DFT results

Pd2CuSn (Pmma) by r²SCAN => abs. cross section per particle volume (small sphere in water, 400–700 nm) 20 μm²/μm³, abs. cross section per particle volume (small sphere in water, 700–1350 nm) 5.0 μm²/μm³